tetragonal V4Mo4Cr [I4/mmm] | DFT-r2SCAN | energy above the convex hull 46 meV per atom | cohesive energy Ec 5.04 eV/atom | DOS at the Fermi level 0.67 per eV per atom | γ_band 14.31 mJ/(mol K²) | crystallographic density Dx 8.36 g/cm3
antifluorite Na2Se [Fm-3m] | DFT-PBEsol | αV/3 (300 K) 26.11 ppm/°C | overall Grueneisen parameter (T = 300 K) 1.314 | Cp at room temperature 74.04 J/(mol K) | absolute entropy at 298.15 K 110.70 J/(mol K)
Fe3Rh2 [I4/mmm] | DFT-r2SCAN | energy above the convex hull 12 meV per atom | cohesive energy Ec 5.18 eV/atom | DOS at the Fermi level 0.71 per eV per atom | γ_band 8.30 mJ/(mol K²) | crystallographic density Dx 9.48 g/cm3
cubic La3Se4 [I-43d] | r2SCAN, harmonic, at constant volume | constant-volume heat capacity at 298 K (r2SCAN, harmonic approximation) 170.1 J/(mol K)